Computed values

Calculations on Sn₂Bi [#69] with r2SCAN+rVV10 (remark: elastically unstable) yield a 44 component of the elastic stiffness tensor in Voigt notation of -6.1 GPa, a 55 component of the elastic stiffness tensor in Voigt notation of 14.9 GPa and a 66 component of the elastic stiffness tensor in Voigt notation of 18.2 GPa. With r2SCAN meta-GGA, we obtain for Mg₇Ag₂Ga [#156] a 11 component of the elastic stiffness tensor in Voigt notation of 77.3 GPa, a 12 component of the elastic stiffness tensor in Voigt notation of 44.9 GPa, a 13 component of the elastic stiffness tensor in Voigt notation of 26.0 GPa, a 33 component of the elastic stiffness tensor in Voigt notation of 85.5 GPa, a 44 component of the elastic stiffness tensor in Voigt notation of 21.0 GPa and a 14 component of the elastic stiffness tensor in Voigt notation of -6.5 GPa. With r2SCAN+U, we obtain for CaNi₂TeO₆ [#146] a 15 component of the elastic stiffness tensor in Voigt notation of 12.3 GPa. Calculations on C₈H₂CdCl₂O₄ [#14] with r2SCAN+rVV10 yield a 11 component of the elastic stiffness tensor in Voigt notation of 36.4 GPa, a 12 component of the elastic stiffness tensor in Voigt notation of 12.7 GPa, a 13 component of the elastic stiffness tensor in Voigt notation of 13.6 GPa, a 22 component of the elastic stiffness tensor in Voigt notation of 31.1 GPa, a 23 component of the elastic stiffness tensor in Voigt notation of 10.1 GPa and a 33 component of the elastic stiffness tensor in Voigt notation of 22.4 GPa.